Computed values

Se<sub>3</sub>W (space group P4/nmm) by PBE -> unit cell volume 304.8 Å³, number of formula units Z 2
Be<sub>2</sub>Cd<sub>3</sub>Se<sub>5</sub> (space group Imm2) by SG4 -> volume of the conventional unit cell (20 atoms) 458.0 Å³
Hf<sub>2</sub>O<sub>7</sub>Sc<sub>2</sub> (space group Fd-3m) by PBEsol -> unit-cell volume 1038 Å³, number of atoms in the cell 88
CHfN<sub>3</sub>Ti<sub>3</sub> (space group I4mm) by r2SCAN -> unit cell volume (Z = 2) 164.1 Å³